Calculations on Nd₂Mn₂CuGe₄ (C222) with r2SCAN yield a cell volume (18 atoms) of 363.8 Å³.
With PBEsol, we obtain for Y₄CSn₂ (I4/mmm) a unit-cell volume (14 atoms) of 353.7 Å³.
Calculations on ZrNbF₆ (Fm3̄m) with r2SCAN yield a cell volume V (32 atoms) of 595.8 Å³.
Calculations on Nb5Ir7 (Pmm2) with r2SCAN yield a volume of the unit cell of 187.0 Å³ and a number of formula units Z of 1.
With PBEsol, we obtain for ScNiPd₃In (R3m) a unit cell volume (hexagonal axes) of 285.6 Å³ and a number of atoms in the cell of 18.
Calculations on Y₂ZrN₃ (C2/m) with r2SCAN yield a unit cell volume of 326.2 Å³ and a number of atoms in the cell of 24.
With r2SCAN, we obtain for LaTiVO₆ (P1̄) a unit cell volume (72 atoms) of 1012 Å³.
Calculations on Cs₂I₄O₁₁ (P2₁) with HSE06 yield a conventional cell volume of 688.2 Å³ and a number of formula units Z of 2.
With r2SCAN, we obtain for In₂PAs (P3m1) a volume of the conventional unit cell (4 atoms) of 108.3 Å³.
With LDA, we obtain for TiHf₂VO₈ (Pmmm) a volume of the unit cell (Z = 1) of 131.4 Å³.
With rVV10, we obtain for TaWS₃Te (P3m1) a unit cell volume (Z = 1) of 126.2 Å³.
With PBE+D3, we obtain for Pb₅S₂I₆ (C2/m) a unit cell volume (26 atoms) of 918.6 Å³ and a volume per atom of 35.33 Å³.
With r2SCAN, we obtain for Zn₂SbFe₃O₈ (R3̄m) a cell volume (hexagonal axes, 42 atoms) of 472.7 Å³ and a volume per atom of 11.25 Å³.
Calculations on MoWO₅ (I4mm) with MACE-MPA-0 (machine-learned potential) yield a cell volume (14 atoms) of 263.9 Å³.
Calculations on Ga₂NP (R3m) with PET-OMat-S (machine-learned potential) yield a cell volume V (hexagonal axes) of 193.6 Å³ and a number of formula units Z of 3.
With PET-OMat-S (machine-learned potential), we obtain for Li₂FeCuO₄ (I4̄m2) a cell volume (Z = 2) of 143.1 Å³ and a volume per atom of 8.944 Å³.